Computed values

Task: estimate the r2SCAN+rVV10 result for monoclinic C6H10N2Na2O10S2Zn (P21/c, No. 14).
Answer: me* at 4° from the (100) plane normal 0.95 m0, electron effective mass along [010] 1.9 m0 and electron m* at 4° relative to the c axis 2.1 m0

Task: estimate the r2SCAN result for monoclinic KCu(SO4)2 (C2/m, No. 12).
Answer: electron effective mass along [010] 1.3 m0